Calculated properties

compound; space group; functional; result
YSn3; I4/mmm; r2SCAN meta-GGA; "imaginary part of the interband dielectric function at 0.5 eV 98; imaginary part of the interband dielectric function at 0.75 eV 73; imaginary part of the interband dielectric function at 1 eV 64; imaginary part of the interband dielectric function at 1.25 eV 55; imaginary part of the interband dielectric function at 1.5 eV 33; imaginary part of the interband dielectric function at 2 eV 23"
intermetallic PdAg4Sn; C2/m; r2SCAN meta-GGA; "imaginary part of the interband dielectric function at 0.5 eV 70; imaginary part of the interband dielectric function at 0.75 eV 46; imaginary part of the interband dielectric function at 1 eV 37; imaginary part of the interband dielectric function at 1.25 eV 24; imaginary part of the interband dielectric function at 1.5 eV 15; imaginary part of the interband dielectric function at 2 eV 9.2"
intermetallic CaIrIn2Al2; Pmma; r2SCAN meta-GGA; "imaginary part of the interband dielectric function at 3 eV 18; imaginary part of the interband dielectric function at 5 eV 7.8"
Rb2MnI6; Fm-3m; r2SCAN+U+rVV10; "imaginary part of the interband dielectric function at 3 eV 0.87; imaginary part of the interband dielectric function at 5 eV 0.74"
YPt3Ga4; P4/mmm; r2SCAN meta-GGA; "imaginary part of the interband dielectric function at 0.5 eV 102; imaginary part of the interband dielectric function at 0.75 eV 60; imaginary part of the interband dielectric function at 1 eV 33; imaginary part of the interband dielectric function at 1.25 eV 22; imaginary part of the interband dielectric function at 1.5 eV 13; imaginary part of the interband dielectric function at 2 eV 9.2"
intermetallic Pr2Co6Al19; C2/m; r2SCAN meta-GGA; "imaginary part of the interband dielectric function at 0.5 eV 38; imaginary part of the interband dielectric function at 0.75 eV 38; imaginary part of the interband dielectric function at 1 eV 34; imaginary part of the interband dielectric function at 1.25 eV 31; imaginary part of the interband dielectric function at 1.5 eV 26; imaginary part of the interband dielectric function at 2 eV 21"
Pd8Pt2Te; C2/m; r2SCAN meta-GGA; "imaginary part of the interband dielectric function at 0.5 eV 159; imaginary part of the interband dielectric function at 0.75 eV 88; imaginary part of the interband dielectric function at 1 eV 57; imaginary part of the interband dielectric function at 1.25 eV 42; imaginary part of the interband dielectric function at 1.5 eV 31; imaginary part of the interband dielectric function at 2 eV 22"
intermetallic CaNi4In2; I4/mcm; r2SCAN meta-GGA; "imaginary part of the interband dielectric function at 0.5 eV 60; imaginary part of the interband dielectric function at 0.75 eV 53; imaginary part of the interband dielectric function at 1 eV 35; imaginary part of the interband dielectric function at 1.25 eV 27; imaginary part of the interband dielectric function at 1.5 eV 18; imaginary part of the interband dielectric function at 2 eV 14"
Ba2PdIn7; P-4m2; r2SCAN meta-GGA; "imaginary part of the interband dielectric function at 0.5 eV 59; imaginary part of the interband dielectric function at 0.75 eV 42; imaginary part of the interband dielectric function at 1 eV 23; imaginary part of the interband dielectric function at 1.25 eV 18; imaginary part of the interband dielectric function at 1.5 eV 29; imaginary part of the interband dielectric function at 2 eV 21"
intermetallic Sc4MgRh3; P4/mmm; r2SCAN meta-GGA; "imaginary part of the interband dielectric function at 0.5 eV 77; imaginary part of the interband dielectric function at 0.75 eV 46; imaginary part of the interband dielectric function at 1 eV 27; imaginary part of the interband dielectric function at 1.25 eV 19; imaginary part of the interband dielectric function at 1.5 eV 14; imaginary part of the interband dielectric function at 2 eV 8.7"
intermetallic VFe2Zn; Fm-3m; r2SCAN meta-GGA; "imaginary part of the interband dielectric function at 0.5 eV 39; imaginary part of the interband dielectric function at 0.75 eV 34; imaginary part of the interband dielectric function at 1 eV 33; imaginary part of the interband dielectric function at 1.25 eV 32; imaginary part of the interband dielectric function at 1.5 eV 25; imaginary part of the interband dielectric function at 2 eV 24"
RuPdAl2; P4/mmm; r2SCAN meta-GGA; "imaginary part of the interband dielectric function at 0.5 eV 8.6; imaginary part of the interband dielectric function at 0.75 eV 13; imaginary part of the interband dielectric function at 1 eV 19; imaginary part of the interband dielectric function at 1.25 eV 15; imaginary part of the interband dielectric function at 1.5 eV 17; imaginary part of the interband dielectric function at 2 eV 20"